When Y4SeO2 (space group R-3m) is calculated with PET-OMat-S (machine-learned potential), the volume of the conventional unit cell (hexagonal axes, 21 atoms) is 414.2 Å³.
We ran DFT (PBEsol) on fcc Mo and found that its cell volume V is 62.20 Å³ and its number of atoms in the cell is 4.
We ran r2SCAN+rVV10 on RbAsCl6 (space group R-3m) and found that its conventional cell volume (hexagonal axes, 24 atoms) is 636.7 Å³.
When Ba2AgP (space group R-3m) is calculated with r2SCAN+rVV10, the unit cell volume (hexagonal axes, 12 atoms) is 452.6 Å³.
We ran DFT (PBEsol) on HfTi2Ru4Al (space group Pmmm) and found that its unit cell volume is 116.3 Å³, its number of atoms in the cell is 8 and its volume per atom is 14.53 Å³.
When TiNbAl4 (space group Amm2) is calculated with DFT-LDA, the volume of the unit cell is 183.5 Å³ and the number of formula units Z is 2.
When ZrBe (space group Pm-3m) is calculated with r2SCAN meta-GGA, the conventional cell volume is 31.64 Å³ and the number of atoms in the cell is 2.
When TbFeC2 (space group Amm2) is calculated with r2SCAN meta-GGA, the unit cell volume (Z = 2) is 100.2 Å³.
When gamma-CuBr is calculated with DFT (PBEsol), the unit cell volume (Z = 4) is 174.2 Å³.
We ran r2SCAN meta-GGA on Zr2Ge2PS (space group P4mm) and found that its unit-cell volume (6 atoms) is 107.7 Å³.
When EuBeSiO4 (space group P63) is calculated with r2SCAN meta-GGA, the unit cell volume is 167.6 Å³ and the number of atoms in the cell is 14.
When Yb2PtGe6 (space group Amm2) is calculated with r2SCAN meta-GGA, the unit cell volume (Z = 2) is 362.9 Å³.
We ran DFT (PBEsol) on PdAuCoSn2 (space group P3m1) and found that its volume of the conventional unit cell (Z = 1) is 88.82 Å³.
We ran rev-vdW-DF2 on Ga4Se3S (space group Cm) and found that its cell volume (16 atoms) is 385.7 Å³.
We ran PET-MAD-S 1.6 (machine-learned potential) on Al3Ga3As2P4 (space group Cm) and found that its unit cell volume is 508.7 Å³, its number of atoms in the cell is 24 and its volume per atom is 21.19 Å³.
When Ca2AgN (space group Cmcm) is calculated with r2SCAN meta-GGA, the unit cell volume (Z = 4) is 322.7 Å³.
We ran PET-OMAD-S (machine-learned potential) on Zr5Tl (space group Cmmm) and found that its unit-cell volume (12 atoms) is 263.1 Å³ and its volume per atom is 21.93 Å³.
When Ba2ZnGe (space group Fm-3m) is calculated with r2SCAN meta-GGA, the unit cell volume is 530.4 Å³ and the number of atoms in the cell is 16.
When Zr2CS MAX phase is calculated with r2SCAN meta-GGA, the unit cell volume (8 atoms) is 124.1 Å³.
When BaSc2S3 (space group P-3m1) is calculated with r2SCAN meta-GGA, the unit cell volume (Z = 1) is 128.9 Å³.
We ran DFT (PBEsol) on Sc4ZrCu5 (space group P4/mmm) and found that its unit cell volume is 165.8 Å³, its number of formula units Z is 1 and its volume per atom is 16.58 Å³.
When Y2Ga6As3N5 (space group Amm2) is calculated with r2SCAN meta-GGA, the volume of the unit cell is 521.0 Å³ and the number of formula units Z is 2.
We ran MACE-MPA-0 (machine-learned potential) on La4SnPb3O4 (space group I4mm) and found that its cell volume V is 573.0 Å³ and its number of atoms in the cell is 24.
When wurtzite InAs is calculated with CHGNet 0.3.0 (machine-learned potential), the unit cell volume is 118.9 Å³, the number of atoms in the cell is 4 and the volume per atom is 29.72 Å³.